{"formula": "(10-10)-oriented Y2Fe3Al surface", "sg": "No. 194", "case": "8.9 Å film", "xc": "vdW-DF2", "work function [eV]": 3.40}